Crystal; Space group; System; measured; Method; Remark; Result
tetragonal PbBi₂Ta₂O₉; -; -; -; GGA-PBEsol; doubtful: the cell is unstable against strain in DFT; "second-order elastic constant C11 355.7 GPa; second-order elastic constant C12 75.41 GPa; second-order elastic constant C13 83.59 GPa; second-order elastic constant C33 136.0 GPa; second-order elastic constant C44 -353.8 GPa"
hexagonal strontium nickelate; -; -; -; GGA-PBEsol; doubtful: the cell is unstable against strain in DFT; "second-order elastic constant C11 185.3 GPa; second-order elastic constant C12 63.56 GPa; second-order elastic constant C13 43.01 GPa; second-order elastic constant C33 265.6 GPa; second-order elastic constant C44 -18.73 GPa"
InAl2P2Bi; P3m1; -; -; PET-OMAD-S (machine-learned potential); -; "second-order elastic constant C11 75.25 GPa; second-order elastic constant C12 45.30 GPa; second-order elastic constant C13 40.98 GPa; second-order elastic constant C33 74.85 GPa; second-order elastic constant C44 -35.77 GPa"
Pd₂CoSn; F4̄3m; -; -; SevenNet-0 (machine-learned potential); -; "second-order elastic constant C11 135.5 GPa; second-order elastic constant C12 164.6 GPa; second-order elastic constant C44 31.34 GPa"
Ba₂TlNbO₆; R3̄; -; -; LDA; -; "second-order elastic constant C11 -120.7 GPa; second-order elastic constant C12 484.6 GPa; second-order elastic constant C13 106.9 GPa; second-order elastic constant C33 221.4 GPa; second-order elastic constant C44 -159.2 GPa"
cubic perovskite strontium titanium oxide; -; -; C11 = 318.1 GPa (single crystal, 293 K, ultrasonic), C44 = 121.5 GPa (cubic, single crystal, 298 K); r²SCAN; -; "second-order elastic constant C11 352 GPa; second-order elastic constant C33 352 GPa; second-order elastic constant C44 123 GPa; second-order elastic constant C66 123 GPa"
MgTi₃Ir₄; R3̄m; -; -; r²SCAN; doubtful: the cell is unstable against strain in DFT; "second-order elastic constant C11 265.6 GPa; second-order elastic constant C12 218.7 GPa; second-order elastic constant C13 130.6 GPa; second-order elastic constant C33 345.1 GPa; second-order elastic constant C44 -74.28 GPa"
RbPbIrH₆; F4̄3m; -; -; vdW-DF-cx; doubtful: the cell is unstable against strain in DFT; "second-order elastic constant C11 60.00 GPa; second-order elastic constant C12 24.96 GPa; second-order elastic constant C44 -17.13 GPa"
GeSe2; I-42d; on the lattice of GeS2; -; GGA-PBEsol; -; "second-order elastic constant C11 70.21 GPa; second-order elastic constant C12 6.73 GPa; second-order elastic constant C13 44.41 GPa; second-order elastic constant C33 51.16 GPa; second-order elastic constant C44 39.57 GPa"
ZrAg5Sb; P4/mmm; -; -; PET-MAD-S 1.6 (machine-learned potential); -; "second-order elastic constant C11 71.93 GPa; second-order elastic constant C12 97.67 GPa; second-order elastic constant C13 73.18 GPa; second-order elastic constant C33 104.1 GPa; second-order elastic constant C44 8.12 GPa"
Zr₂PtAl₃; P3m1; -; -; SevenNet-0 (machine-learned potential); doubtful: the cell is unstable against strain in DFT; "second-order elastic constant C11 97.50 GPa; second-order elastic constant C12 97.67 GPa; second-order elastic constant C13 105.3 GPa; second-order elastic constant C33 163.0 GPa; second-order elastic constant C44 14.88 GPa"
Sr₄As₂Te; Fd3̄m; -; -; PET-OMAD-S (machine-learned potential); -; "second-order elastic constant C11 28.66 GPa; second-order elastic constant C12 28.44 GPa; second-order elastic constant C44 5.95 GPa"
ordered Sn₀.₅Si₀.₅P; I4̄2d; -; -; GGA-PBEsol; doubtful: the cell is unstable against strain in DFT; "second-order elastic constant C11 112.0 GPa; second-order elastic constant C12 71.97 GPa; second-order elastic constant C13 40.22 GPa; second-order elastic constant C33 49.51 GPa; second-order elastic constant C44 23.80 GPa"
Au₂CuGa; Fm3̄m; -; -; PET-MAD-S 1.6 (machine-learned potential); -; "second-order elastic constant C11 120.2 GPa; second-order elastic constant C12 127.9 GPa; second-order elastic constant C44 39.98 GPa"
In₄LaCd; P4/mmm; -; -; PET-OMAD-S (machine-learned potential); -; "second-order elastic constant C11 49.34 GPa; second-order elastic constant C12 54.48 GPa; second-order elastic constant C13 34.76 GPa; second-order elastic constant C33 102.2 GPa; second-order elastic constant C44 20.28 GPa"
TiCu₂Ir; Fm3̄m; -; -; PET-OMat-S (machine-learned potential); doubtful: the cell is unstable against strain in DFT; "second-order elastic constant C11 123.9 GPa; second-order elastic constant C12 203.2 GPa; second-order elastic constant C44 101.5 GPa"
PtNi; P2₁3; -; -; GGA-PBEsol; doubtful: the cell is unstable against strain in DFT; "second-order elastic constant C11 166.3 GPa; second-order elastic constant C12 276.0 GPa; second-order elastic constant C44 -8.46 GPa"